DFT results

## hexagonal Mg4Ni2GaAl in P-6m2, no. 187
r²SCAN results
K0: 76 GPa

## rhombohedral Ni5Cr(PO4)6 in R3, no. 146
r2SCAN+U results
K0: 110 GPa